We ran r2SCAN meta-GGA on a dilute solid solution of iridium in silver subfluoride (Ag2F) (space group P-3m1, trigonal) (remark: it replaces Ag) and found that its solution energy at the solubility limit is 2.46 eV, its volume change ΔV is -1.2 Å³ per solute atom and its magnetic moment m of the solute is 0.9 Bohr magnetons.
When monoclinic C12H8O2S (space group P21, monoclinic) is calculated with r2SCAN+rVV10 shifted to the HSE06 gap, the direct absorption onset at α = 1 μm⁻¹ is 4.25 eV, the calculated absorption onset energy minus bandgap is 0.22 eV, the direct absorption onset at α = 10 μm⁻¹ is 4.97 eV, the α_dir(589 nm) is 0.00 per μm and the theoretical maximum power conversion efficiency of a 0.5 μm thick solar cell from direct absorption is 0.0 %.
We ran DFT-LDA on YAgZnAl2 (space group I4mm) (on the lattice of YCuZnAl2) and found that its electronic density of states near the Fermi level (within about 0.2 eV) is 0.392 states/eV per atom.
We ran r2SCAN+rVV10 on orthorhombic Ba5Sb9 (space group Fdd2, orthorhombic) and found that its Ba-5d N(E_F) per eV per Ba atom is 0.20, its Sb-5s N(E_F) per eV per Sb atom is 0.007 and its Sb-5p N(E_F) per eV per Sb atom is 0.33.